Calculated properties

## Pd1 Pt1 Te2 [P-3m1, No. 164]
GGA-PBE results
unit cell volume: 88.48 Å³
number of atoms in the cell: 4
volume per atom: 22.12 Å³

## Ga5PAs4 [I-4m2]
HISS results
unit cell volume: 438.3 Å³
number of formula units Z: 2

## Cd1 S1 Se3 Zn3 [Cm, No. 8]
r²SCAN results
unit cell volume: 372.5 Å³
number of formula units Z: 2
volume per atom: 23.28 Å³

## B4 Mg1 Os1 [Cmmm, No. 65]
r²SCAN results
unit cell volume (Z = 4): 227.5 Å³
volume per atom: 9.480 Å³

## Bi2Te2ClI [P3m1]
optB88-vdW results
unit cell volume: 219.1 Å³
number of formula units Z: 1
volume per atom: 36.52 Å³

## Co4 Ir1 [I4/mmm, No. 139]
MACE-MPA-0 (machine-learned potential) results
unit cell volume: 117.9 Å³
number of atoms in the cell: 10

## H8 Ni3 O12 P2 [P21/c, No. 14]
HSE results
unit cell volume (50 atoms): 418.5 Å³

## P1 Pt1 S4 [P-1, No. 2]
r2SCAN+rVV10 results
unit cell volume: 288.4 Å³
number of formula units Z: 2
volume per atom: 24.03 Å³

## As1 Au1 Sr1 [P63/mmc, No. 194]
TM results
unit cell volume: 144.6 Å³
number of formula units Z: 2

## Pt3 Si2 Sr1 [P6/mmm, No. 191]
HSEsol+SOC results
unit cell volume (Z = 1): 101.5 Å³

## A15 V3Au [Pm-3n, No. 223]
BLYP results
unit cell volume (8 atoms): 120.4 Å³

## Mg2 Sn1 Y3 [P-3m1, No. 164]
r²SCAN results
unit cell volume: 160.4 Å³
number of atoms in the cell: 6
volume per atom: 26.74 Å³

## double perovskite Cs2AgAsBr6
GGA-PBE results
unit cell volume: 1369 Å³
number of formula units Z: 4
volume per atom: 34.23 Å³

## tetragonal GeAs
PET-MAD-S 1.6 (machine-learned potential) results
unit cell volume (Z = 2): 81.76 Å³
volume per atom: 20.44 Å³

## Cu1 Mo1 Ni1 Ti3 [I4/mmm, No. 139]
HSE results
unit cell volume (Z = 4): 349.0 Å³

## KNbO3 [Pm-3m]
GGA-PBEsol results
unit cell volume (Z = 1): 63.33 Å³